According to r2SCAN+rVV10 shifted to the HSE06 gap, Tl2ReCl4F2 [C2/m] has a refractive index at long wavelengths of 2.02, an electronic permittivity of 4.09, a refractive index at 589 nm of 2.09, a birefringence at long wavelengths of 0.186, a birefringence at 589 nm of 0.218 and a Abbe number of 19. According to r2SCAN+U+rVV10 shifted to the HSE06 gap, Fe2PdCl8 [C2/m] has a refractive index at long wavelengths of 1.93, an electronic permittivity of 3.72, a refractive index at 589 nm of 2.02, a birefringence at long wavelengths of 0.192, a birefringence at 589 nm of 0.240 and a Abbe number of 12. At the r2SCAN shifted to the HSE06 gap level, Ra2(NO3)(OH)3 [P-62m, #189] shows a refractive index at long wavelengths of 1.66, an electronic permittivity of 2.75, a refractive index at 589 nm of 1.68, a birefringence at long wavelengths of 0.089, a birefringence at 589 nm of 0.095 and a Abbe number of 51. According to r2SCAN shifted to the HSE06 gap, ZrNbO4F [P2221, #17] has a refractive index at long wavelengths of 2.01, an electronic permittivity of 4.05, a refractive index at 589 nm of 2.06, a birefringence at long wavelengths of 0.128, a birefringence at 589 nm of 0.143 and a Abbe number of 32. According to r2SCAN shifted to the HSE06 gap, NaIF6 [R-3] has a refractive index at long wavelengths of 1.62, an electronic permittivity of 2.62, a refractive index at 589 nm of 1.66, a birefringence at long wavelengths of 0.003, a birefringence at 589 nm of 0.001 and a Abbe number of 24. At the r2SCAN shifted to the HSE06 gap level, RaFeN3 [Cmcm, #63] shows a refractive index at long wavelengths of 2.92, an electronic permittivity of 8.52, a refractive index at 589 nm of 3.67, a birefringence at long wavelengths of 0.754, a birefringence at 589 nm of 1.515 and an onset of direct absorption at 1 per μm of 1.93 eV. According to r2SCAN+rVV10 shifted to the HSE06 gap, C7H15N3O6 [P1, #1] has a refractive index at long wavelengths of 1.60, an electronic permittivity of 2.55, a refractive index at 589 nm of 1.61, a birefringence at long wavelengths of 0.133, a birefringence at 589 nm of 0.141 and a Abbe number of 57. At the r2SCAN+rVV10 shifted to the HSE06 gap level, Ac2SnBr8 [C2/m, #12] shows a refractive index at long wavelengths of 2.06, an electronic permittivity of 4.22, a refractive index at 589 nm of 2.13, a birefringence at long wavelengths of 0.122, a birefringence at 589 nm of 0.136 and a Abbe number of 19.